[r²SCAN] InAs (001) with a Hf overlayer: specific interface energy γ_i = -0.605 J/m²
[r2SCAN+U] Cs3MnF6 [I4/mmm]: theoretical direct gap E_g^dir = 1.72 eV
[r2SCAN+rVV10 with HSE06 band edges] Sb (0001) deposited on litharge-structured PbO (001): n-type Schottky barrier height = 1.36 eV
[r²SCAN] Ba2AgAu6Bi [C2/m]: reflectance at 450 nm = 54 %, reflectance at 550 nm = 59 %, reflectance at 633 nm = 63 %, reflectance at 650 nm = 62 %